DFT results

MACE-MPA-0 (machine-learned potential) predicts that CoNiB (#46) has a unit cell volume of 104.7 Å³ and a number of formula units Z of 4.